Computed values

Compound & Symmetry & Theory & Remark & Result \\
\hline
C$_5$Hf$_2$Si$_3$ & R3m & MACE-MPA-0 (machine-learned potential) & - & conventional cell volume (hexagonal axes) 381.5 Å³; number of formula units Z 3 \\
Dy$_3$Se$_4$ & I$\bar{4}$3d & DFT (r2SCAN) & - & conventional cell volume (28 atoms) 651.0 Å³; volume per atom 23.25 Å³ \\
Al$_5$GaP$_6$Si$_6$ & Cm & DFT (r2SCAN) & - & conventional cell volume 736.8 Å³; number of atoms in the cell 36 \\
CaGe$_3$O$_{13}$Sc$_4$ & P6$_3$ & DFT (r2SCAN) & - & conventional cell volume 504.8 Å³; number of atoms in the cell 42 \\
AlTa & Cmmm & PET-OMat-S (machine-learned potential) & doubtful: it relaxed to a cell whose proportions differ from the given one's by over 8% & conventional cell volume 67.22 Å³; number of atoms in the cell 4; volume per atom 16.81 Å³ \\
AlGa$_2$P$_3$ & I$\bar{4}$m2 & DFT (PBEsol) & - & conventional cell volume 242.7 Å³; number of formula units Z 2 \\
Ti2V2Si3Hf & Pmmm & DFT (r2SCAN) & - & conventional cell volume (8 atoms) 118.2 Å³; volume per atom 14.77 Å³ \\
GaN$_8$ScY$_6$ & P2/m & PET-MAD-S 1.6 (machine-learned potential) & - & conventional cell volume 218.6 Å³; number of formula units Z 1 \\
IrN$_2$RhSr$_2$ & Pmmm & r2SCAN+rVV10 & - & conventional cell volume (6 atoms) 110.2 Å³; volume per atom 18.37 Å³ \\
As$_4$NaO$_{12}$Tl & C2/m & r2SCAN+rVV10 & - & conventional cell volume (36 atoms) 396.0 Å³ \\
zirconium trialuminide & P4/mmm & SCAN+rVV10 & - & conventional cell volume 71.32 Å³; number of formula units Z 1 \\
KScSe$_2$ & R$\bar{3}$m & LAK & - & conventional cell volume (hexagonal axes) 320.5 Å³; number of formula units Z 3 \\
LuScO3 & P3m1 & DFT (PBEsol) & - & conventional cell volume 58.27 Å³; number of atoms in the cell 5; volume per atom 11.65 Å³ \\
BaCr$_2$Zn$_9$ & P6/mmm & DFT (PBE) & - & conventional cell volume (12 atoms) 216.8 Å³; volume per atom 18.07 Å³ \\
BeHfSi & P63/mmc & DFT (PBEsol) & - & conventional cell volume (6 atoms) 82.84 Å³ \\
CNTi$_2$ & P4/mmm & PET-OMat-S (machine-learned potential) & - & conventional cell volume 39.52 Å³; number of atoms in the cell 4 \\